PBE predicts that ZrNi₄Be₈ in I4/mmm has a conventional cell volume (Z = 2) of 256.4 Å³.

r²SCAN+rVV10 predicts that YMoI₄Br₂ in C2 has a volume of the unit cell of 1542 Å³, a number of formula units Z of 4 and a volume per atom of 48.20 Å³.

r²SCAN+D3(BJ) gives Mg4Se2I3Br in Cm a unit cell volume (20 atoms) of 545.6 Å³.

PBE+D3(BJ) gives NbMo₂VS₈ in P6̄m2 a conventional cell volume of 208.9 Å³ and a number of atoms in the cell of 12.

HSEsol gives ThRh₃ in Pm3̄m a volume of the unit cell of 66.52 Å³, a number of atoms in the cell of 4 and a volume per atom of 16.63 Å³.

r²SCAN+rVV10 gives CsCeCl5 in C2/c a unit cell volume (Z = 4) of 890.4 Å³.

PET-OMAD-S (machine-learned potential) predicts that Cd₃Zn₃S₂Te₄ in P3m1 has a cell volume V of 334.6 Å³ and a number of formula units Z of 1.

PET-OMat-S (machine-learned potential) predicts that Lu6TeO12 in R-3 has a volume of the conventional unit cell (hexagonal axes) of 735.5 Å³ and a number of formula units Z of 3.

rigid-ion Morse (force field) gives ZrSiO4 in I41/amd a cell volume of 262.0 Å³ and a number of formula units Z of 4.

GAM predicts that Ta₃Tl in P4/mmm has a volume of the unit cell (Z = 1) of 77.24 Å³ and a volume per atom of 19.31 Å³.

PET-OMat-S (machine-learned potential) gives BaTiO₃ in P6₃/mmc a cell volume V of 151.9 Å³ and a number of atoms in the cell of 10.

rVV10 gives C₅H₅I₃GaN in P2₁/c a volume of the unit cell of 1128 Å³, a number of formula units Z of 4 and a volume per atom of 18.80 Å³.